hexagonal WMoSe3S (P-6m2) was studied in r2SCAN + spin-orbit coupling, where its magnitude of the conduction-band spin splitting equals 18 meV.